DFT results

We ran r²SCAN on Ti4CoNiAs2 (space group Pm, #6) and found that its elastic constant (C11) is 295 GPa, its elastic constant (C12) is 102 GPa, its elastic constant (C13) is 88.6 GPa, its elastic constant (C22) is 245 GPa, its elastic constant (C23) is 132 GPa and its elastic constant (C33) is 207 GPa.
We ran HSE06 on a magnesium-on-copper substitution in AgCuAl2S4 (space group I-42m, #121) (remark: further charges may be stable) and found that its transition level above valence band (+1/-1) is 2.48 eV and its transition level below conduction band (+1/-1) is 0.10 eV.
When Ca2LaPt2 (space group P21/m) is calculated with r²SCAN, the permittivity at 633 nm (ε1) is -2.6 and the permittivity at 633 nm (ε2) is 11.
We ran r²SCAN+U shifted to the HSE06 gap on Na2CuFeF7 (space group Cc, #9) and found that its onset of direct absorption at 1 per μm is 4.04 eV, its computed onset above band gap is 0.00 eV, its onset of direct absorption at 10 per μm is 4.82 eV, its direct absorption at 589 nm is 0.00 per μm and its efficiency of an ideal solar cell 0.5 μm thick by direct absorption is 0.0 %.
We ran r²SCAN+rVV10 on C17H14FeO3 (space group P-1, #2) and found that its mean electron mass is 15.00 electron masses.
We ran r²SCAN on Au4Ga3Sn (space group Pmm2) and found that its interband ε2 (3 eV) is 8.4 and its interband ε2 (5 eV) is 4.4.
When CaPdCd2 (space group Pnma, #62) is calculated with r²SCAN, the interband ε2 (0.5 eV) is 91, the interband ε2 (0.75 eV) is 55, the interband ε2 (1 eV) is 32, the interband ε2 (1.25 eV) is 21, the interband ε2 (1.5 eV) is 15 and the interband ε2 (2 eV) is 11.
When BaAg2ZrS4 (space group I222, #23) (T = 300 K) is calculated with r²SCAN+rVV10, the frequency below which heat is carried (50%) is 29 cm-1 and the frequency below which heat is carried (90%) is 214 cm-1.